Calculated properties

[r2SCAN] PbPd3O6 [Cmmm, #65]: crystal density = 8.42 g/cm3, formation energy with respect to competing phases = 24 meV per atom, E_coh = 3.89 eV/atom, density of states at the Fermi level = 0.59 per eV per atom